First-principles data

DFT (LDA) predicts that orthorhombic Cu2ClI (space group Amm2, no. 38) (remark: doubtful: it relaxed to a cell whose proportions differ from the given one's by over 8%) has a volume of the unit cell of 146.1 Å³, a number of formula units Z of 2 and a volume per atom of 18.26 Å³.